Computed values

r2SCAN meta-GGA predicts that Cu4AgIr3 (space group Cm, monoclinic) has a minimum first-shell distance around Cu of 2.596 Å and a maximum first-shell Cu–neighbour separation r_max of 2.786 Å.